Task: estimate the r2SCAN+rVV10 result for Ca₃La₂Te₆Y in C2/m, #12.
Answer: E_above_hull 41 meV per atom, crystal binding energy relative to isolated atoms 4.67 eV atom⁻¹, density of states at the Fermi energy 0.43 per eV per atom, band-structure Sommerfeld coefficient γ_band 12.2 mJ/(mol K²), calculated density 5.44 g/cm3 and formation energy per atom including spin-orbit coupling -1.792 eV atom⁻¹

Task: estimate the r2SCAN result for CsPo2O6 in Fd-3m.
Answer: E_above_hull 31 meV per atom, crystal binding energy relative to isolated atoms 3.47 eV atom⁻¹, density of states at the Fermi energy 0.05 per eV per atom, band-structure Sommerfeld coefficient γ_band 1.08 mJ/(mol K²), calculated density 6.58 g/cm3 and formation energy per atom including spin-orbit coupling -0.849 eV atom⁻¹

Q: What does r2SCAN give for Al₄PdTi₃ in P4/mmm, #123?
A: The E_above_hull is 19 meV per atom, the crystal binding energy relative to isolated atoms is 4.63 eV atom⁻¹, the density of states at the Fermi energy is 0.62 per eV per atom, the band-structure Sommerfeld coefficient γ_band is 11.60 mJ/(mol K²) and the calculated density is 4.75 g/cm3.

Q: What does r2SCAN give for In₉Ir₂Sr in P6/mmm, #191?
A: The E_above_hull is 8 meV per atom, the crystal binding energy relative to isolated atoms is 3.48 eV atom⁻¹, the density of states at the Fermi energy is 0.18 per eV per atom, the band-structure Sommerfeld coefficient γ_band is 5.2 mJ/(mol K²), the calculated density is 8.51 g/cm3 and the formation energy per atom including spin-orbit coupling is -0.340 eV atom⁻¹.